Computed values

HSE06+D3 run on orthorhombic cerium tritelluride [Cmcm] finished: total magnetic moment per formula unit = 1.0 μ_B
r2SCAN run on WSi2O7 [Pmma] finished: total magnetic moment per formula unit = 0.00 μ_B
PBE run on monoclinic cesium lead lutetium fluoride CsPbLuF6 [Pc] finished: total magnetic moment per formula unit = 0.00 μ_B
r2SCAN run on Rb2HgNiF6 [Fm-3m] finished: total magnetic moment per formula unit = 0.00 μ_B
r2SCAN+rVV10 run on orthorhombic barium indium telluride BaIn2Te4 [Cccm] finished: total magnetic moment per formula unit = 0.00 μ_B
r2SCAN run on Li6NbPS8 [Pm] finished: total magnetic moment per formula unit = 0.00 μ_B
r2SCAN+U run on monoclinic strontium copper titanium oxide Sr7Cu16TiO24 [C2] (remark: the magnetic order is undecided) finished: total magnetic moment per formula unit = 2.00 μ_B
LDA (VWN) run on Ir3Co4 [Immm] (remark: other calculations of this phase find no net moment) finished: total magnetic moment per formula unit = 3.51 μ_B
r2SCAN run on orthorhombic yttrium platinum germanide Y2Pt3Ge5 [Ibam] finished: total magnetic moment per formula unit = 0.00 μ_B
r2SCAN run on monoclinic sodium gallium hydride NaGaH3 [P21/c] finished: total magnetic moment per formula unit = 0.00 μ_B
HSE06 run on MgZn(CN2)2 [C2/m] finished: total magnetic moment per formula unit = 0.00 μ_B
r2SCAN+rVV10 run on orthorhombic barium vanadium nitride BaVN2 [Cmce] finished: total magnetic moment per formula unit = 0.00 μ_B
r2SCAN run on monoclinic Hf2TeSe3 [Pm] finished: total magnetic moment per formula unit = 0.00 μ_B
HSE06 run on tetragonal indium manganese fluoride In2MnF4 [I4/mmm] (remark: other calculations of this phase find no net moment) finished: total magnetic moment per formula unit = 5.00 μ_B
r2SCAN run on CaCu5-type LaCo5 [P6/mmm] finished: total magnetic moment per formula unit = 7.93 μ_B
r2SCAN run on cubic niobium mononitride [Pm-3m] finished: total magnetic moment per formula unit = 0.00 μ_B